MEAM (force field) gives CrCo (Pnma, No. 62) a unit cell volume (Z = 4) of 90.64 Å³. HSE06 predicts that MgScIrCu (F-43m, No. 216) has a unit cell volume (16 atoms) of 256.2 Å³ and a volume per atom of 16.01 Å³. r²SCANh gives La6Ge2RuS14 (P3, No. 143) a unit cell volume (Z = 1) of 538.9 Å³. LDA predicts that diamond cubic Si has a unit-cell volume of 159.6 Å³, a number of atoms in the cell of 8 and a volume per atom of 19.94 Å³.